Computed values

* tetragonal Hf₃Ge₂ (space group P4/mbm, No. 127): PBE0 volume of the conventional unit cell 188.3 Å³, number of formula units Z 2, volume per atom 18.83 Å³
* cubic ErAs (space group F4̄3m, No. 216): DFT-PBE cell volume V 272.3 Å³, number of atoms in the cell 8